DFT results

Task: estimate the TM result for TaPt3 [Pm-3m].
Answer: cell volume V (Z = 1) 61.91 Å³

Q: What does HSE06 give for wurtzite SiGe [P63mc]?
A: The volume of the unit cell is 85.24 Å³ and the number of formula units Z is 2.

Task: estimate the PBEsol result for HfZr2As4 [I-42d].
Answer: conventional cell volume (28 atoms) 523.2 Å³ and volume per atom 18.69 Å³

Task: estimate the PBEsol result for CdZnSi2O6 [R3].
Answer: volume of the conventional unit cell (hexagonal axes) 294.3 Å³ and number of formula units Z 3

Q: What does LDA give for AuVO2 [R-3m] (remark: doubtful: it relaxed to a cell whose proportions differ from the given one's by over 8%)?
A: The unit cell volume (hexagonal axes, Z = 3) is 146.1 Å³ and the volume per atom is 12.18 Å³.

Q: What does PBE give for Y3LuO6 [Cm]?
A: The volume of the unit cell is 269.8 Å³, the number of formula units Z is 2 and the volume per atom is 13.49 Å³.

Q: What does r²SCAN give for CaBiAsO6 [P312]?
A: The cell volume V is 117.9 Å³ and the number of formula units Z is 1.

Task: estimate the PET-OMat-S (machine-learned potential) result for TaWNb2C4 [P3m1].
Answer: cell volume V 91.15 Å³ and number of atoms in the cell 8

Q: What does r²SCAN give for TlInS2 [R-3m]?
A: The volume of the conventional unit cell (hexagonal axes, 12 atoms) is 291.0 Å³ and the volume per atom is 24.25 Å³.

Q: What does r2SCAN+rVV10 give for Cu2ZnSnO4 [I-42m]?
A: The unit-cell volume (Z = 2) is 186.2 Å³.

Q: What does vdW-DF-cx give for HfSnO4 [Pmma]?
A: The volume of the unit cell (12 atoms) is 360.0 Å³.

Q: What does r2SCAN+rVV10 give for ScZr2Si2 [P4/mbm]?
A: The cell volume V (10 atoms) is 186.8 Å³.

Task: estimate the HSE06+D3 result for Ti13P2S27 [P3].
Answer: unit cell volume (42 atoms) 748.4 Å³ and volume per atom 17.82 Å³

Task: estimate the r2SCAN+rVV10 result for AgV2Te4 [I4_1/amd].
Answer: conventional cell volume (28 atoms) 750.7 Å³

Q: What does PET-OMATPES (a learned potential that was trained on r2SCAN), at its own relaxed structure and not DFT's give for NaB3O5 [P2_1/c]?
A: The cell volume V is 1188 Å³ and the number of formula units Z is 12.

Task: estimate the PET-OMat-S (machine-learned potential) result for In2Ga3As2Sb3 [Cm].
Answer: volume of the conventional unit cell 595.8 Å³ and number of formula units Z 2